PBEsol on HSE06 bands + spin-orbit coupling gives valence-band holes in MgZnO2 (space group Pmc2_1) a ħω_max of 83 meV.
PBEsol + spin-orbit coupling gives LiNi2Sn (space group Fm-3m) a ħω_max of 51 meV.
PBEsol + spin-orbit coupling predicts that BaSn (space group Cmcm) has a ħω_max of 18 meV.
DFT-r2SCAN gives Ti3ZnC (space group Pm-3m) a ħω_max of 88 meV.
PBEsol + spin-orbit coupling gives Bi2SbTe (space group R-3m) a ħω_max of 14 meV.
PBEsol + spin-orbit coupling predicts that Pt2SnSi2 (space group P6_3/mmc) has a ħω_max of 46 meV.
DFT-r2SCAN predicts that SrCaN (space group C2/m) has a ħω_max of 56 meV.